Crystal; Space group; Method; Result
Zr3Ti3CoSe2; P-62m; r²SCAN+rVV10; "unit cell volume 154.1 Å³; number of formula units Z 1; volume per atom 17.12 Å³"
TiPtCo2; P21/m, No. 11; DFT-r2SCAN; unit cell volume (8 atoms) 104.9 Å³
In3Ga2AsSb4; R3m, No. 160; DFT-PBEsol; "volume of the conventional unit cell (hexagonal axes) 926.2 Å³; number of formula units Z 3; volume per atom 30.87 Å³"
Ti4AlCO2; P63/mmc, No. 194; DFT-r2SCAN; "unit-cell volume (16 atoms) 183.4 Å³; volume per atom 11.46 Å³"